{"compound": "Al3B3N4P2", "space_group": "No. 38", "method": "PBE+D3(BJ)", "unit-cell volume (Z = 2) [Å³]": 324.4}
{"compound": "ScIn3S6", "space_group": "No. 11", "method": "DFT-PBEsol", "cell volume V [Å³]": 408.8, "number of formula units Z": 2, "volume per atom [Å³]": 20.44}
{"compound": "Na2MgZnAs2", "space_group": "No. 115", "method": "DFT-r2SCAN", "cell volume [Å³]": 128.3, "number of formula units Z": 1}
{"compound": "Ti29N30", "space_group": "No. 83", "method": "DFT-r2SCAN", "unit cell volume (59 atoms) [Å³]": 565.2}
{"compound": "TaNbN2", "space_group": "No. 25", "method": "DFT-r2SCAN", "unit cell volume [Å³]": 43.28, "number of atoms in the cell": 4, "volume per atom [Å³]": 10.82}
{"compound": "Fe3Al2Si", "space_group": "P-3m1", "method": "DFT-r2SCAN", "volume of the conventional unit cell (6 atoms) [Å³]": 66.09, "volume per atom [Å³]": 11.02}
{"compound": "Cu2As2O7 (copper(II) pyroarsenate)", "space_group": "No. 5", "method": "DFT-PBE", "remark": "not the ground state", "unit-cell volume [Å³]": 291.9, "number of formula units Z": 2}
{"compound": "orthorhombic niobyl phosphate", "method": "DFT-r2SCAN", "unit cell volume (Z = 4) [Å³]": 409.6, "volume per atom [Å³]": 14.63}
{"compound": "HfTaZr", "space_group": "No. 156", "method": "PET-MAD-S 1.6 (machine-learned potential)", "unit cell volume (Z = 1) [Å³]": 62.48}
{"compound": "TaPd3", "space_group": "No. 59", "method": "PET-OMAD-S (machine-learned potential)", "unit cell volume (8 atoms) [Å³]": 119.6, "volume per atom [Å³]": 14.95}
{"compound": "Mo3PtS7Te", "space_group": "No. 156", "method": "DFT (LDA)", "unit cell volume (Z = 1) [Å³]": 216.8}
{"compound": "Zr3PtS4Se2Te2", "space_group": "P1", "method": "DFT (LDA)", "conventional cell volume (Z = 1) [Å³]": 272.5, "volume per atom [Å³]": 22.71}